First-principles data

crystal & space group & system & method & remark & result \\
\hline
Ca$_{2}$TeF$_{2}$ & I4/mmm & at 600 kelvin & DFT-r2SCAN & - & lattice contribution to the thermal conductivity 1.9 W m⁻¹ K⁻¹; isotopically pure lattice thermal conductivity 1.9 W m⁻¹ K⁻¹; phonon thermal conductivity κ$_{ph}$ in grains of size 100 nm 1.6 W m⁻¹ K⁻¹; phononic thermal diffusivity 0.93 mm²/s; ρc_v 2.08 MJ/(m³ K); heat-capacity-weighted anharmonic phonon linewidth as a percentage of frequency 6.1 \\
Ca3(BO3)2 & R-3c & at 300 K & DFT-r2SCAN & - & lattice contribution to the thermal conductivity 2.1 W m⁻¹ K⁻¹; isotopically pure lattice thermal conductivity 2.2 W m⁻¹ K⁻¹; phonon thermal conductivity κ$_{ph}$ in grains of size 100 nm 2.0 W m⁻¹ K⁻¹; phononic thermal diffusivity 0.85 mm²/s; ρc_v 2.44 MJ/(m³ K); heat-capacity-weighted anharmonic phonon linewidth as a percentage of frequency 4.1 \\
LiCo2O4 & P2/m & at 600 K & r2SCAN+U & - & κ$_{ph}$ ∥ a 8.8 W m⁻¹ K⁻¹; LTC along the b-axis 12 W m⁻¹ K⁻¹; lattice part of the thermal conductivity along c 2.0 W m⁻¹ K⁻¹ \\
Gd(SO$_{4}$)Cl & P2$_{1}$/c & at 300 kelvin & DFT-r2SCAN & - & lattice contribution to the thermal conductivity 1.1 W m⁻¹ K⁻¹; isotopically pure lattice thermal conductivity 1.1 W m⁻¹ K⁻¹; phonon thermal conductivity κ$_{ph}$ in grains of size 100 nm 1.0 W m⁻¹ K⁻¹; ρc_v 2.00 MJ/(m³ K) \\
Ho2SiO5 & P21/c & at 300 K & DFT-r2SCAN & - & lattice contribution to the thermal conductivity 2.6 W m⁻¹ K⁻¹; isotopically pure lattice thermal conductivity 2.6 W m⁻¹ K⁻¹; phonon thermal conductivity κ$_{ph}$ in grains of size 100 nm 2.1 W m⁻¹ K⁻¹; phononic thermal diffusivity 1.1 mm²/s; ρc_v 2.45 MJ/(m³ K); heat-capacity-weighted anharmonic phonon linewidth as a percentage of frequency 2.5 \\
HgCd4Te5 & R3m & at 300 K & r2SCAN+rVV10 & - & lattice contribution to the thermal conductivity 1.3 W m⁻¹ K⁻¹; isotopically pure lattice thermal conductivity 1.3 W m⁻¹ K⁻¹; phonon thermal conductivity κ$_{ph}$ in grains of size 100 nm 0.98 W m⁻¹ K⁻¹; phononic thermal diffusivity 1.1 mm²/s; ρc_v 1.17 MJ/(m³ K); heat-capacity-weighted anharmonic phonon linewidth as a percentage of frequency 4.7 \\
CuNiF$_{6}$ & R$\bar{3}$ & at 300 kelvin & r2SCAN+U & - & lattice contribution to the thermal conductivity 12 W m⁻¹ K⁻¹; isotopically pure lattice thermal conductivity 12 W m⁻¹ K⁻¹; phonon thermal conductivity κ$_{ph}$ in grains of size 100 nm 8.6 W m⁻¹ K⁻¹; phononic thermal diffusivity 3.9 mm²/s; ρc_v 3.03 MJ/(m³ K); heat-capacity-weighted anharmonic phonon linewidth as a percentage of frequency 1.8 \\
La$_{2}$Zn$_{2}$SbAsO$_{2}$ & P4mm & at 300 kelvin & DFT-r2SCAN & - & lattice contribution to the thermal conductivity 4.4 W m⁻¹ K⁻¹; isotopically pure lattice thermal conductivity 4.4 W m⁻¹ K⁻¹; phonon thermal conductivity κ$_{ph}$ in grains of size 100 nm 3.0 W m⁻¹ K⁻¹; phononic thermal diffusivity 2.3 mm²/s; ρc_v 1.88 MJ/(m³ K); heat-capacity-weighted anharmonic phonon linewidth as a percentage of frequency 2.4 \\
ordered Mg$_{0.75}$Hg$_{0.25}$Se & P$\bar{4}$3m & at 300 kelvin & r2SCAN+rVV10 & - & lattice contribution to the thermal conductivity 3.0 W m⁻¹ K⁻¹; isotopically pure lattice thermal conductivity 3.1 W m⁻¹ K⁻¹; phonon thermal conductivity κ$_{ph}$ in grains of size 100 nm 2.2 W m⁻¹ K⁻¹; phononic thermal diffusivity 2.1 mm²/s; ρc_v 1.44 MJ/(m³ K); heat-capacity-weighted anharmonic phonon linewidth as a percentage of frequency 1.8 \\
La$_{2}$Al$_{2}$GeS$_{8}$ & Cmc2$_{1}$ & at 300 kelvin & DFT-r2SCAN & - & κ$_{ph}$ ∥ a 2.2 W m⁻¹ K⁻¹; LTC along the b-axis 2.2 W m⁻¹ K⁻¹; lattice part of the thermal conductivity along c 1.4 W m⁻¹ K⁻¹ \\
EuIr2P2 & P3221 & at 600 K & DFT-r2SCAN & - & lattice contribution to the thermal conductivity 2.7 W m⁻¹ K⁻¹; isotopically pure lattice thermal conductivity 2.7 W m⁻¹ K⁻¹; phonon thermal conductivity κ$_{ph}$ in grains of size 100 nm 2.0 W m⁻¹ K⁻¹; phononic thermal diffusivity 1.2 mm²/s; ρc_v 2.20 MJ/(m³ K); heat-capacity-weighted anharmonic phonon linewidth as a percentage of frequency 1.3 \\
Sc5Ge4 & Pnma & at 600 K & DFT-r2SCAN & metallic, and in good metals electrons carry most of the heat; by PBEsol, their part is 4.6 W/(m K) at 300 K; the lattice part leaves out scattering by electrons, so may be too high & lattice contribution to the thermal conductivity 1.4 W m⁻¹ K⁻¹; isotopically pure lattice thermal conductivity 1.4 W m⁻¹ K⁻¹; phonon thermal conductivity κ$_{ph}$ in grains of size 100 nm 1.3 W m⁻¹ K⁻¹; phononic thermal diffusivity 0.68 mm²/s; ρc_v 2.06 MJ/(m³ K); heat-capacity-weighted anharmonic phonon linewidth as a percentage of frequency 2.2 \\